Simulation summary

We ran r²SCAN+rVV10 on Al1 P1 S4 (#112) and found that its mean force-constant self-term for Al is 218 N/m, its mean force-constant self-term for P is 381 N/m and its mean force-constant self-term for S is 174 N/m.